Simulation summary

Crystal & Symmetry & Case & Theory & Remark & Result \\
\hline
Sn$_5$AsSe$_4$ & I4/m, No. 87 & - & r²SCAN+rVV10 & - & mean Sn Bader volume 23.1 Å3; mean As Bader volume 27.5 Å3; mean Se Bader volume 29.2 Å3 \\
corundum (Al$_2$O$_3$) & - & Ca-N pair ($\mathrm{Ca_{Al}}$–$\mathrm{N_{O}}$) & r²SCAN & the host may rearrange around Ca_Al–N_O(+2) & E$_{bind}$ (positive if bound) for ($\mathrm{Ca_{Al}}$-$\mathrm{N_{O}}$)$^{••}$ formed from $\mathrm{Ca_{Al}}^{×}$ + $\mathrm{N_{O}}^{••}$ 2.66 eV \\
Ru$_2$Si(001) [Pnma]/NdPO$_4$(010) [P2$_1$/c] junction & - & - & r²SCAN+rVV10 & - & smallest cross-interface atomic separation 2.16 Å; interface dipole (ID) 0.98 eV \\
Tl3Cd2I7 & Pbam & - & r²SCAN+rVV10 & - & m$_e$* 0.30 m_0 \\
SmPdSb2 & P4/nmm & - & r²SCAN, Reuss's bound at 300 K & - & bulk modulus (Reuss bound) at room temperature calculated with r²SCAN 69.6 GPa \\
SrPbHf$_2$O$_6$ & Imm2, No. 44 & -0.75% biaxial strain parallel to (100) & HSE06 & - & computed minimum direct band gap 4.876 eV; median of the energy distribution of optical transitions 8.994 eV; strain-induced change in total energy 1.874 meV/atom; half-trace of the in-plane stress tensor (compression negative) -2.700 GPa \\
Hf$_3$NiAl$_3$Si$_2$ & P$\bar{6}$2m, No. 189 & - & r²SCAN & - & distance between the nearest nickel and aluminum atoms 2.47 Å; distance between the nearest aluminum and silicon atoms 2.57 Å; distance between the nearest hafnium and nickel atoms 2.63 Å \\
Hf$_2$NbN & Cmmm, No. 65 & - & HISS & - & computed band gap 0.00 eV \\